First-principles data

crystal, space group, theory, result
Ti4C3N, R-3m, r2SCAN, mean on site force constant (Ti) 269 N/m; mean on site force constant (C) 266 N/m; mean on site force constant (N) 210 N/m
Ag2ZnC2O6, R-3, r2SCAN, mean on site force constant (Ag) 58 N/m; mean on site force constant (Zn) 123 N/m; mean on site force constant (C) 837 N/m; mean on site force constant (O) 371 N/m
SnPdS, Pca2_1, r2SCAN, mean on site force constant (Pd) 169 N/m; mean on site force constant (Sn) 150 N/m; mean on site force constant (S) 135 N/m
InRhLa, P-62m, r2SCAN, mean on site force constant (La) 78 N/m; mean on site force constant (Rh) 51 N/m; mean on site force constant (In) 90 N/m
Ga4TeSe3, P63mc, r2SCAN+rVV10, mean on site force constant (Ga) 146 N/m; mean on site force constant (Te) 138 N/m; mean on site force constant (Se) 120 N/m
Y3ONSe2, C2/m, r2SCAN, mean on site force constant (Y) 186 N/m; mean on site force constant (O) 158 N/m; mean on site force constant (N) 198 N/m; mean on site force constant (Se) 102 N/m
BaP, P-62m, r2SCAN+rVV10, mean on site force constant (Ba) 72 N/m; mean on site force constant (P) 93 N/m
AgPd5P, P4/mmm, r2SCAN, mean on site force constant (Pd) 129 N/m; mean on site force constant (Ag) 123 N/m; mean on site force constant (P) 139 N/m